Calculated properties

When La8AsP3Te4 (R-3m) is calculated with r2SCAN+rVV10, the volume-normalised absorption cross-section of a small spherical particle in water over 400–700 nm is 7.5 μm²/μm³ and the volume-normalised absorption cross-section of a small spherical particle in water over 700–1350 nm is 17 μm²/μm³.
We ran DFT (r2SCAN) on Co3NiB4 (Pm) and found that its volume-normalised absorption cross-section of a small spherical particle in water over 400–700 nm is 17 μm²/μm³ and its volume-normalised absorption cross-section of a small spherical particle in water over 700–1350 nm is 3.4 μm²/μm³.